Simulation summary

Sn2ZnO3 [Pmmn] was studied in MACE-MPA-0+D3(BJ) (machine-learned potential), where its unit-cell volume equals 214.6 Å³, its number of formula units Z equals 2 and its volume per atom equals 17.88 Å³.
Within DFT (PBEsol), Cs₂AgGaCl₆ [P4/mmm, #123] is found to have a unit-cell volume of 264.3 Å³, a number of atoms in the cell of 10 and a volume per atom of 26.43 Å³.
Within DFT (LDA), MoNi [P4/mmm, #123] is found to have a unit-cell volume of 24.95 Å³ and a number of atoms in the cell of 2.
Hf₃SiO₈ [Immm, #71] was studied in DFT (LDA), where its unit-cell volume (Z = 2) equals 259.3 Å³.
PbS [Amm2, #38] was studied in DFT (r2SCAN), where its unit-cell volume equals 368.9 Å³, its number of formula units Z equals 6 and its volume per atom equals 30.74 Å³.
OsPBi [Pmn2₁, #31] was studied in PET-MAD-S 1.6 (machine-learned potential), where its unit-cell volume equals 116.0 Å³, its number of atoms in the cell equals 6 and its volume per atom equals 19.33 Å³.
TiHfCN [P4/mmm, #123] was studied in PET-OMat-S (machine-learned potential), where its unit-cell volume equals 44.22 Å³ and its number of atoms in the cell equals 4.
Within MS-PBEl, Nb₂Pt [I4/mcm, #140] is found to have a unit-cell volume (Z = 4) of 209.9 Å³ and a volume per atom of 17.50 Å³.
Within HSE06+D3, PbFCl-type BiOBr is found to have a unit-cell volume (Z = 2) of 129.0 Å³.
Within hybrid DFT (HSE06), CdHg₄Zn₃S₈ [R3m, #160] is found to have a unit-cell volume (hexagonal axes) of 1132 Å³ and a number of formula units Z of 3.
Within DFT (r2SCAN), Y4NiGe8 [Pmm2] is found to have a unit-cell volume (13 atoms) of 263.2 Å³.
Within DFT (r2SCAN), Zn₄SiO₆ [P2₁, #4] is found to have a unit-cell volume (22 atoms) of 267.1 Å³.
Within r²SCAN+rVV10, Hg2SiTe4 [I-4] is found to have a unit-cell volume of 450.0 Å³ and a number of formula units Z of 2.
In₆Sn₅ [I4/mmm, #139] was studied in DFT (PBEsol), where its unit-cell volume equals 570.2 Å³ and its number of atoms in the cell equals 22.
YTeF [C2/m, #12] was studied in DFT (PBEsol), where its unit-cell volume (12 atoms) equals 283.6 Å³.
La₄PdAg₃ [Pmm2, #25] was studied in DFT (PBEsol), where its unit-cell volume equals 213.1 Å³ and its number of formula units Z equals 1.
Within MACE-MPA-0 (machine-learned potential), Hf2Ir [I4/mcm] is found to have a unit-cell volume of 238.4 Å³, a number of atoms in the cell of 12 and a volume per atom of 19.87 Å³.
C15 TaV2 [Fd-3m] was studied in DFT (PBEsol), where its unit-cell volume equals 350.4 Å³ and its number of formula units Z equals 8.
Within HISS+SOC, MgCd₂Te₃ [Cc, #9] is found to have a unit-cell volume of 824.4 Å³ and a number of formula units Z of 4.
W₃MoC₄ [Amm2, #38] was studied in r²SCAN+SOC, where its unit-cell volume equals 166.2 Å³ and its number of atoms in the cell equals 16.
Within DFT (LDA), alpha-PbO is found to have a unit-cell volume of 75.31 Å³ and a number of atoms in the cell of 4.
Within MACE-MPA-0 (machine-learned potential), LaYMn₂Fe₂P₄ [C222, #21] is found to have a unit-cell volume (Z = 2) of 296.7 Å³ and a volume per atom of 14.83 Å³.
PbBi₂HfO₆ [R3, #146] was studied in DFT (LDA), where its unit-cell volume (hexagonal axes, Z = 3) equals 449.0 Å³.
K₂CaCdBiSb [I2₁2₁2₁, #24] was studied in PBE0, where its unit-cell volume (Z = 4) equals 860.1 Å³.
Within r²SCAN+rVV10, CsTlF₂ [C2/c, #15] is found to have a unit-cell volume (Z = 4) of 379.0 Å³ and a volume per atom of 23.69 Å³.
InNaO [P4/mmm, #123] was studied in MACE-MPA-0 (machine-learned potential), where its unit-cell volume (3 atoms) equals 50.21 Å³.
Within HSEsol, Rb2CuCl4 [Cmce] is found to have a unit-cell volume (Z = 4) of 782.0 Å³.
Within r²SCAN+rVV10, Ca₄(O₂)F₆ [C2/m, #12] is found to have a unit-cell volume of 313.9 Å³, a number of atoms in the cell of 24 and a volume per atom of 13.08 Å³.
Within hybrid DFT (HSE06), MgRuAl [Amm2] is found to have a unit-cell volume (12 atoms) of 177.0 Å³ and a volume per atom of 14.75 Å³.
1T-TiS2 [P-3m1] was studied in MS2, where its unit-cell volume equals 61.86 Å³ and its number of atoms in the cell equals 3.
Within DFT (PBEsol), La₃Y₃Pd₈ [R3, #146] is found to have a unit-cell volume (hexagonal axes) of 891.7 Å³ and a number of formula units Z of 3.
Within MS1, RuPtGa₂ [P4/mmm, #123] is found to have a unit-cell volume (Z = 1) of 55.19 Å³.